First-principles data

compound  symmetry  method  result
trigonal TcCs2F6  P-3m1  PBEsol  unit cell volume 166.4 Å³; number of formula units Z 1; volume per atom 18.48 Å³
tetragonal FeThC  P42/mmc  r2SCAN  unit cell volume 104.2 Å³; number of formula units Z 2
tetragonal Ba2HI2F  P-4m2  r2SCAN+rVV10  unit cell volume (6 atoms) 170.3 Å³
NiIn2Se4  P-3m1  r2SCAN+rVV10  unit cell volume 178.2 Å³; number of formula units Z 1; volume per atom 25.45 Å³
Cs2RbNbSe3Te  Cm  r2SCAN  unit cell volume (16 atoms) 661.4 Å³
rhombohedral ordered BaHf0.5Zr0.5O3  R-3m  r2SCAN  unit cell volume (hexagonal axes) 883.2 Å³; number of atoms in the cell 60
tetragonal OsInO4  P-421m  r2SCAN  unit cell volume (Z = 2) 141.8 Å³
monoclinic ordered W0.75Mo0.25Ge0.25Si1.75  Cm  r2SCAN  unit cell volume 327.0 Å³; number of atoms in the cell 24; volume per atom 13.62 Å³
orthorhombic CoScC2  Amm2  PBEsol  unit cell volume (Z = 2) 81.58 Å³
trigonal Al3CuNi  P3m1  PET-OMat-S (machine-learned potential)  unit cell volume (5 atoms) 71.23 Å³; volume per atom 14.25 Å³
cubic Mg2Si  -  PET-OMAD-S (machine-learned potential)  unit cell volume (Z = 4) 252.7 Å³
trigonal MoW2VS8  P3m1  PBE+D3(BJ)  unit cell volume 205.7 Å³; number of formula units Z 1
Lu3SnC  Pm-3m  PBEsol  unit cell volume (5 atoms) 102.8 Å³; volume per atom 20.55 Å³
tetragonal BeCaGe2As4  I-4  B3LYP  unit cell volume 402.1 Å³; number of formula units Z 2
orthorhombic InAuCuPd  Pmmm  PBEsol  unit cell volume 62.71 Å³; number of formula units Z 1
rhombohedral Ni2PdFe  R3m  LDA  unit cell volume (hexagonal axes, 12 atoms) 137.4 Å³; volume per atom 11.45 Å³
orthorhombic SnCa6Ge2  Immm  r2SCAN  unit cell volume 1072 Å³; number of atoms in the cell 36; volume per atom 29.77 Å³
orthorhombic TaAu3Se2Te2  Cmm2  PBEsol  unit cell volume (16 atoms) 453.5 Å³; volume per atom 28.34 Å³
wurtzite BP  P63mc  HSE06  unit cell volume 46.14 Å³; number of formula units Z 2
orthorhombic AsSBr  Ama2  optB86b-vdW  unit cell volume 358.3 Å³; number of atoms in the cell 12
tetragonal ordered PbCd0.5Zn0.5Br4  I-4  r2SCAN+rVV10  unit cell volume (24 atoms) 726.2 Å³
Hf2RhZn  P4/mmm  r2SCAN  unit cell volume (Z = 1) 70.00 Å³; volume per atom 17.50 Å³
ZrRh3Zn2  P-3m1  PET-MAD-S 1.6 (machine-learned potential)  unit cell volume (12 atoms) 175.7 Å³; volume per atom 14.64 Å³
orthorhombic GaIn5Pt3Gd  Pmmn  PBE+U  unit cell volume (Z = 2) 434.0 Å³
double perovskite TaInBa2O6  -  r2SCAN  unit cell volume 574.7 Å³; number of formula units Z 4
trigonal Ca6S2OCl6  P-31m  HSE06+D3  unit cell volume 370.5 Å³; number of atoms in the cell 15; volume per atom 24.70 Å³
Zr2NiIn  P4/mmm  AM05  unit cell volume (4 atoms) 73.64 Å³
Hf8N  P2/m  r2SCAN  unit cell volume 181.7 Å³; number of formula units Z 1
Mg3STe2  P-3m1  LDA+SOC  unit cell volume (6 atoms) 133.7 Å³
trigonal RbGeBiI6  P312  PBEsol  unit cell volume (Z = 1) 413.4 Å³; volume per atom 45.93 Å³
trigonal NbSi2C2Sn  P3m1  PET-OMat-S (machine-learned potential)  unit cell volume 90.85 Å³; number of atoms in the cell 6
monoclinic ZrZnK2Se4  Cm  r2SCAN+rVV10  unit cell volume 417.3 Å³; number of formula units Z 2